AlVO4 in P-1, interstitial Al by r2SCAN with HSE06 band edges => number of singly occupied orbitals in the +3 charge state 0.00, number of singly occupied orbitals in the +2 charge state 1, number of singly occupied orbitals in the +1 charge state 2, number of singly occupied orbitals in the 0 charge state 1
Br2 Zn1 in I4_1/acd, zinc self-interstitial by r2SCAN+rVV10 with HSE06 band edges (remark: further charges may be stable) => number of singly occupied orbitals in the +2 charge state 0.00, number of singly occupied orbitals in the +1 charge state 1, number of singly occupied orbitals in the 0 charge state 0.00